Q: What does r2SCAN give for CoPt2 [I4/mmm]?
A: The conventional cell volume is 84.12 Å³, the number of formula units Z is 2 and the volume per atom is 14.02 Å³.

Q: What does r2SCAN+D3(BJ) give for S (sulfur) [Cmcm]?
A: The volume of the unit cell (8 atoms) is 189.9 Å³.

Q: What does rev-vdW-DF2 give for 1T-hafnium disulfide?
A: The conventional cell volume (3 atoms) is 65.86 Å³.

Task: estimate the PBE result for NiFe [Pm-3m].
Answer: conventional cell volume 23.22 Å³ and number of atoms in the cell 2

Task: estimate the HSE06 result for InAlPSb [R3m].
Answer: volume of the conventional unit cell (hexagonal axes, 24 atoms) 656.0 Å³

Task: estimate the PBE result for Fe6Co [C2/m].
Answer: cell volume (14 atoms) 161.0 Å³

Q: What does MACE-MPA-0 (machine-learned potential) give for VTiSi [F-43m]?
A: The cell volume is 209.4 Å³ and the number of formula units Z is 4.

Q: What does r2SCAN+rVV10 give for InGa2P3 [I-4m2]?
A: The volume of the conventional unit cell (Z = 2) is 261.4 Å³.

Task: estimate the PBEsol result for Sc2TiB4N [R-3m].
Answer: cell volume (hexagonal axes, 24 atoms) 229.7 Å³

Task: estimate the PBEsol result for CaHf2S4 [P2/m].
Answer: unit cell volume (Z = 1) 145.2 Å³ and volume per atom 20.74 Å³

Q: What does r2SCAN+rVV10 give for BiCu4O4 [P-1]?
A: The conventional cell volume (18 atoms) is 226.6 Å³.

Task: estimate the PET-OMat-S (machine-learned potential) result for WO3 (tungsten trioxide) [P-421m] (remark: doubtful).
Answer: volume of the unit cell (Z = 4) 229.6 Å³

Q: What does PBE give for W3ZrN4 [P3m1]?
A: The cell volume (Z = 1) is 101.6 Å³.

Q: What does RPBE give for CsBiF6 (cesium hexafluorobismuthate) [R-3]?
A: The cell volume V (hexagonal axes, Z = 3) is 553.6 Å³.

Q: What does r2SCAN+rVV10 give for NaBaLaI3Br3 [P-6]?
A: The unit cell volume (Z = 1) is 297.9 Å³.

Q: What does PET-OMat-S (machine-learned potential) give for Sr2CoTeO6 [I4/m]?
A: The unit cell volume is 259.9 Å³ and the number of atoms in the cell is 20.

Task: estimate the r2SCAN result for B37N35 [P1].
Answer: volume of the unit cell 674.6 Å³ and number of formula units Z 1

Q: What does PBE+D3(BJ) give for WSSe [P-6m2]?
A: The cell volume V is 111.5 Å³ and the number of atoms in the cell is 6.

Q: What does Stillinger-Weber (force field) give for HgZnS2 [P3m1]?
A: The volume of the conventional unit cell (4 atoms) is 89.26 Å³ and the volume per atom is 22.31 Å³.

Q: What does r2SCAN give for ZrGeSi2O8 [Imm2]?
A: The unit cell volume is 227.8 Å³ and the number of atoms in the cell is 24.

Task: estimate the HSE06 result for LiNb3O8 [C2/c].
Answer: volume of the unit cell 549.9 Å³ and number of atoms in the cell 48

Q: What does r2SCAN give for Ag2CuSbO4 [P1]?
A: The unit cell volume is 116.1 Å³ and the number of atoms in the cell is 8.

Q: What does MS2 give for rutile-type zirconia [P42/mnm]?
A: The conventional cell volume is 77.10 Å³ and the number of formula units Z is 2.

Task: estimate the PBEsol result for MgHgSi2P4 [I-4].
Answer: unit cell volume 332.2 Å³ and number of atoms in the cell 16